Computed values

Crystal	Space group	Method	ΔE_f [eV per atom]
ScAu4Si2	Cmmm	DFT (r2SCAN)	-0.34